DFT results

r2SCAN+rVV10 predicts that amorphous Ge33Sb20Se47 (remark: a learned potential made the glass; its conductivities tend to be high) has a Cahill-Watson-Pohl minimum thermal conductivity at T = 300 K of 0.32 W/m-K, a high-temperature limit of the Cahill-Pohl minimum thermal conductivity of 0.33 W/m-K, a speed of sound (longitudinal) of 2.60 km s⁻¹ and a shear wave velocity of 1.44 km s⁻¹. r2SCAN+rVV10 predicts that AlScOxNy glass (Al:Sc = 85:15, O:N = 50:50) (remark: a learned potential made the glass) has a Cahill-Watson-Pohl minimum thermal conductivity at T = 300 K of 1.4 W/m-K, a high-temperature limit of the Cahill-Pohl minimum thermal conductivity of 2.0 W/m-K, a speed of sound (longitudinal) of 8.58 km s⁻¹ and a shear wave velocity of 4.76 km s⁻¹. r2SCAN+rVV10 gives Ta0.79Si0.12La0.09O2.35 glass (remark: a learned potential made the glass) a Cahill-Watson-Pohl minimum thermal conductivity at T = 300 K of 0.74 W/m-K, a high-temperature limit of the Cahill-Pohl minimum thermal conductivity of 0.79 W/m-K, a speed of sound (longitudinal) of 3.92 km s⁻¹ and a shear wave velocity of 2.25 km s⁻¹. r2SCAN+rVV10 predicts that Hf0.67Ti0.25Ta0.08O2.04 glass (remark: a learned potential made the glass) has a Cahill-Watson-Pohl minimum thermal conductivity at T = 300 K of 0.95 W/m-K, a high-temperature limit of the Cahill-Pohl minimum thermal conductivity of 1.1 W/m-K, a speed of sound (longitudinal) of 4.86 km s⁻¹ and a shear wave velocity of 2.59 km s⁻¹. r2SCAN+rVV10 gives As7Ge19Se52Si22 glass (remark: a learned potential made the glass; its conductivities tend to be high) a Cahill-Watson-Pohl minimum thermal conductivity at T = 300 K of 0.33 W/m-K, a high-temperature limit of the Cahill-Pohl minimum thermal conductivity of 0.34 W/m-K, a speed of sound (longitudinal) of 2.67 km s⁻¹ and a shear wave velocity of 1.47 km s⁻¹. r2SCAN+rVV10 gives SiLaOxNy glass (Si:La = 65:35, O:N = 57:43) (remark: a learned potential made the glass) a Cahill-Watson-Pohl minimum thermal conductivity at T = 300 K of 1.0 W/m-K, a high-temperature limit of the Cahill-Pohl minimum thermal conductivity of 1.1 W/m-K, a speed of sound (longitudinal) of 5.71 km s⁻¹ and a shear wave velocity of 3.04 km s⁻¹. r2SCAN+rVV10 gives Se66Si34 glass (remark: a learned potential made the glass; its conductivities tend to be high) a Cahill-Watson-Pohl minimum thermal conductivity at T = 300 K of 0.26 W/m-K, a high-temperature limit of the Cahill-Pohl minimum thermal conductivity of 0.26 W/m-K, a speed of sound (longitudinal) of 2.23 km s⁻¹ and a shear wave velocity of 1.25 km s⁻¹. r2SCAN+rVV10 predicts that amorphous Sb38Se62 (remark: a learned potential made the glass; its conductivities tend to be high) has a Cahill-Watson-Pohl minimum thermal conductivity at T = 300 K of 0.28 W/m-K, a high-temperature limit of the Cahill-Pohl minimum thermal conductivity of 0.28 W/m-K, a speed of sound (longitudinal) of 2.34 km s⁻¹ and a shear wave velocity of 1.26 km s⁻¹. r2SCAN+rVV10 predicts that Si0.48C0.24B0.17N0.11 glass (ρ = 2.307 g/cm³) (remark: a learned potential made the glass) has a Cahill-Watson-Pohl minimum thermal conductivity at T = 300 K of 1.4 W/m-K, a high-temperature limit of the Cahill-Pohl minimum thermal conductivity of 1.8 W/m-K, a speed of sound (longitudinal) of 8.76 km s⁻¹ and a shear wave velocity of 5.37 km s⁻¹. r2SCAN+rVV10 predicts that As11Sb50Se39 glass (remark: a learned potential made the glass; its conductivities tend to be high) has a Cahill-Watson-Pohl minimum thermal conductivity at T = 300 K of 0.29 W/m-K, a high-temperature limit of the Cahill-Pohl minimum thermal conductivity of 0.30 W/m-K, a speed of sound (longitudinal) of 2.46 km s⁻¹ and a shear wave velocity of 1.34 km s⁻¹.